Ba3CaTiWO9 [P6_3mc] by DFT (r2SCAN) → mean atomic volume 15.0 Å^3/atom
niobium(III) bromide [P-1] by hybrid DFT (HSE06) → calculated band-gap energy 1.12 eV
MgZr2Pt [P4mm] by DFT (r2SCAN) → real part of the dielectric function at 633 nm -4.5, absorptive part ε_2 of the complex permittivity for 633 nm light 24
TiRhSn [Cm] by DFT (r2SCAN) → n for E ∥ (θ = 20° from z, φ = 0° from x) 4.930, n_b 5.001, n for E ∥ (θ = 70° from z, φ = 180° from x) 5.085
Pu3F8 [Pm-3m] by r2SCAN+U → electric field gradient V_zz at F -3.30 ×10²¹ V/m², quadrupole asymmetry parameter for fluorine 0.11
BaBeGeO4(010) surface [P2_1/c] by DFT (r2SCAN) → γ_surf 0.81 J m⁻²
Mo3AlB4 [Pmmm] by DFT (r2SCAN) → colour parameter L* 79, colour parameter a* 0.00, CIELAB yellow-blue coordinate b* 0.00, CIELAB chroma C* 0.00
NbCo2(10-10) surface [P6_3/mmc], 4.1 Å film by PET-OMat-S (machine-learned potential) → γ_surf 2.51 J m⁻²
Y2Ga3Si2 [C2/m] by DFT (r2SCAN) → worst-axis resistivity scaling figure of merit ρ_0 × λ 22.0 ×10⁻¹⁶ Ω m²
Ba3Sr2Si2N6 [C2/c] by r2SCAN shifted to the HSE06 gap → refractive index n for 589 nm light polarised normal to (001) 2.38, a-axis refractive index at 589 nm 2.45, refractive index n_b at 589 nm 2.45
rhombohedral potassium niobium oxide, -2% biaxial strain in the (11-20) plane by DFT (r2SCAN) → softest optical mode frequency at q = 0 (negative if unstable) 54.79 cm⁻¹, mean high-frequency relative permittivity 5.070, orientationally averaged refractive index in the long-wavelength limit 2.252; vs measured: unstrained KNbO3 (Amm2): electronic permittivity 4.69, refractive index 2.33 (at 633 nm)
ZnIn2Te2Se2 [C2] by r2SCAN+rVV10 → phonon cutoff frequency 217 cm⁻¹, highest zone-centre LO frequency 217 cm⁻¹, mean phonon frequency 125 cm⁻¹, Debye temperature from the first moment of the phonon density of states 240 K, largest phonon DOS gap 14 cm⁻¹, vibrational zero-point energy 23.2 meV atom⁻¹